Simulation summary

| compound | space group | method | result |
|---|---|---|---|
| Cu3AgBr4Cl4 | C2/m | DFT-LDA | electronic DOS in a window of about ±0.4 eV centered on the Fermi energy 0.942 states/eV per atom; highest spin moment of any atom 0.001 Bohr magnetons |
| ZrRu/ZnO(10-10) Schottky junction | - | r2SCAN meta-GGA | γ_int -1.90 J/m2 |